Simulation summary

| compound | symmetry | method | remark | result |
|---|---|---|---|---|
| HfNiCuAl | P63mc | r2SCAN | - | cell volume V (Z = 2) 116.6 Å³ |
| ZrNbAl4 | F-43m | HSE06 | - | cell volume V (24 atoms) 397.2 Å³; volume per atom 16.55 Å³ |
| In2AlP2N | Cm | PBEsol | - | cell volume V (Z = 2) 237.7 Å³; volume per atom 19.80 Å³ |
| trigonal PbPtRh₃Sb₃ | P3m1 | PBEsol | - | cell volume V 156.2 Å³; number of formula units Z 1; volume per atom 19.52 Å³ |
| monoclinic LiH₂N | C2/c | HSE06+D3 | - | cell volume V 128.1 Å³; number of atoms in the cell 16; volume per atom 8.009 Å³ |
| cubic La₂CaSe₄ | Fd-3m | PBEsol | - | cell volume V 1867 Å³; number of atoms in the cell 56; volume per atom 33.33 Å³ |
| fergusonite lanthanum orthoniobate | C2/c | PBEsol | doubtful: the cell's symmetry or starting geometry may have kept it from a lower structure | cell volume V 331.6 Å³; number of atoms in the cell 24 |
| tetragonal SnMgO₂ | I4mm | vdW-DF3-opt2 | - | cell volume V (8 atoms) 137.7 Å³; volume per atom 17.21 Å³ |